HLiO3Se (space group P212121, #19) was studied in r2SCAN meta-GGA, where its vibrational free energy at 50 K equals 109 meV/atom, its vibrational free energy at 100 K equals 107 meV/atom, its vibrational free energy at 200 K equals 97 meV/atom, its vibrational free energy at 298 K equals 81 meV/atom and its vibrational free energy at 1000 K equals -154 meV/atom.